At the DFT (PBEsol) level, CuAs2O4 in P42/mbc (remark: from a calculation that gave no moduli) shows an elastic constant C$_{11}$ of 23.9 GPa, an elastic constant C$_{12}$ of 22.2 GPa, an elastic constant C$_{13}$ of 13.4 GPa, an elastic constant C$_{33}$ of 137 GPa, an elastic constant C$_{44}$ of 2.9 GPa and an elastic constant C$_{66}$ of 18.7 GPa.

According to HSE06 hybrid DFT, a (100)-oriented surface of BaRuIrGe$_2$ in I$\bar{4}$m2 (12.8 Å thick) has a workfunction of 3.70 eV.

At the r2SCAN meta-GGA level, LaYMg in I4mm shows an interband contribution to ε$_2$ at 3 eV of 8.8 and an interband contribution to ε$_2$ at 5 eV of 3.4.

According to r²SCAN shifted to the HSE06 gap, Ge7Si9 in P1 has a calculated optical absorption onset relative to E$_g$ of 1.30 eV, an absorption threshold for vertical transitions at α = 10 μm⁻¹ of 2.71 eV, an optical absorption coefficient for vertical transitions at a wavelength of 589 nm of 0.49 per μm and a limiting efficiency of a 0.5-micrometre-thick solar cell based on the direct absorption spectrum of 9.3 %.

According to r2SCAN meta-GGA, a substitutional potassium impurity at the rubidium site in Rb$_2$RhF$_6$ in P$\bar{3}$m1 (1 of 6 replaced) has a unit-cell parameter a of 5.882 Å, a c of 4.760 Å, an average distance from the impurity site to the 12 nearest atoms of 2.943 Å and a relative change in volume per atom of -1.490 %.

At the r²SCAN + SOC level, hole carriers in NbIrGe in Pnma (remark: The undoped crystal's own electrons and holes change the coefficient by 10 μV/K or more up to 10²¹ per cm³ at 300 K, up to 10²¹ at 600 K and up to 10²¹ at 900 K, and the second set's often at heavier doping and lower temperature too. Those values, of which some even have their sign reversed, hang on the overlap, and on giving electrons and holes the same relaxation time) shows a maximum power factor divided by relaxation time at 300 K of 0.0080 ×10¹⁰ W/(m K² s), a maximum power factor divided by relaxation time at 600 K of 0.097 ×10¹⁰ W/(m K² s) and a maximum power factor divided by relaxation time at 900 K of 0.28 ×10¹⁰ W/(m K² s).

At the r2SCAN meta-GGA level, rippite (KNbSi$_2$O$_7$) shows an effective hole mass parallel to the ab plane of 4.5 mₑ and a hole effective mass along the c axis of 1.6 mₑ.

At the r2SCAN meta-GGA level, Ca$_3$Ni$_2$Si$_4$ in C2/m shows a wavelength at the reflectance minimum of 420 nm and a reflectivity at the dip wavelength of 32 %.

According to r²SCAN shifted to the HSE06 gap, SnOF$_2$ in P2$_1$ has an index of refraction at 589 nm for light polarized 30° from the c-axis of 1.71, a refractive index at 589 nm in a direction 19° from the a axis of 1.77 and a refractive index along the b axis at 589 nm of 1.77.

At the r²SCAN+U level, Sr4Nb3VO12 in Im-3m shows a magnetic moment per atom of 0.00 μB/atom.

According to r2SCAN meta-GGA, ScCoRuIn in F-43m has an interband contribution to ε$_2$ at 0.5 eV of 49, an interband contribution to ε$_2$ at 0.75 eV of 38, an interband contribution to ε$_2$ at 1 eV of 42, an interband contribution to ε$_2$ at 1.25 eV of 53, an interband contribution to ε$_2$ at 1.5 eV of 29 and an interband contribution to ε$_2$ at 2 eV of 16.

At the r²SCAN and r²SCAN+rVV10 level, (H$_3$O)In(HPO$_3$)$_2$ in P6$_3$mc shows an ordinary index of refraction n$_o$ (E ⊥ c) of 1.639 and a refractive index n$_c$ (E ∥ c) of 1.540.

At the r2SCAN meta-GGA level, ZnAl$_2$GeN$_4$ in I$\bar{4}$2m shows a Fröhlich polaron constant α of conduction electrons of 0.580, an E$_b$ (electron polaron) of 58 meV, a m*$_{pol}$ (electron) of 0.31 mₑ, a hole Fröhlich coupling constant of 1.29 and a h⁺ polaron binding energy of 129 meV.

At the r²SCAN+rVV10 level, CsLiBeCl4 in P21/m shows a size of the Li NMR quadrupolar coupling C$_Q$ of 0.017 MHz, a Li NQR frequency ν$_{NQR}$ (highest line) of 0.010 MHz, a V$_{zz}$ at the Be nucleus of -0.13 ×10²¹ V/m², a η of the EFG at Be of 0.94, a size of the Be NMR quadrupolar coupling C$_Q$ of 0.166 MHz and a Be NQR frequency ν$_{NQR}$ (highest line) of 0.095 MHz.

At the r2SCAN meta-GGA level, intermetallic SrCaNd₂Co₄ in #25 shows a cell volume per atom of 24.1 Å³ per atom.

According to r2SCAN meta-GGA, Zr$_6$FeAs$_2$ in P$\bar{6}$2m has a cell volume per atom of 19.3 Å³ per atom.

At the r2SCAN meta-GGA level, Tb2Rh3Si5 in C2/c shows a 44 component of the elastic stiffness tensor in Voigt notation of 82.7 GPa, a 55 component of the elastic stiffness tensor in Voigt notation of 75.7 GPa, a 66 component of the elastic stiffness tensor in Voigt notation of 95.6 GPa, a 15 component of the elastic stiffness tensor in Voigt notation of 14.5 GPa, a 25 component of the elastic stiffness tensor in Voigt notation of 0.2 GPa and a 35 component of the elastic stiffness tensor in Voigt notation of 0.7 GPa.

At the r2SCAN meta-GGA level, Ta substituting for Mo in a sheet of MgTeMoO6 (1 in 4) shows a unit-cell parameter a of 4.996 Å, a unit cell dimension b of 5.236 Å, a thickness d from the bottommost to the topmost atom of 7.677 Å, an average distance from the impurity site to the 4 nearest atoms of 1.872 Å and an areal strain based on area per atom of -1.403 %.

At the r²SCAN+rVV10 level, a neutral chlorine vacancy defect in La$_2$CN$_3$Cl in Cmmm (28 atoms per supercell, pure elements as reference) shows a defect formation enthalpy ΔH$_f$ of 4.97 eV.

At the r²SCAN+U level, K2CuHgF6 in I4/m shows a V$_{zz}$ at the K nucleus of -1.70 ×10²¹ V/m², a η of the EFG at K of 0.00, a size of the K NMR quadrupolar coupling C$_Q$ of 2.48 MHz, a K NQR frequency ν$_{NQR}$ (highest line) of 1.24 MHz, a V$_{zz}$ at the Cu nucleus of -21.7 ×10²¹ V/m² and a η of the EFG at Cu of 0.00.

At the r²SCAN+rVV10 level, CsRb$_2$BiBr$_6$ in P2$_1$/c shows an energy above the convex hull of 38 meV/atom, a cohesive energy of 2.94 eV atom⁻¹, a density ρ of 4.13 g/cm3 and a SOC-corrected formation energy of -1.515 eV atom⁻¹.

According to r2SCAN meta-GGA, a (102)-oriented surface of Na$_3$LiWO$_5$ in P$\bar{1}$ has an E$_{surf}$ of 0.58 J/m^2.

At the r2SCAN meta-GGA level, Mg$_2$RhZn in Pm shows a mean Mg Bader volume of 5.9 Å^3, a mean Rh Bader volume of 30.4 Å^3 and a mean Zn Bader volume of 21.0 Å^3.

At the r2SCAN meta-GGA level, NaLiSrSiO$_4$ in I$\bar{4}$ shows a cell volume per atom of 11.9 Å³ per atom.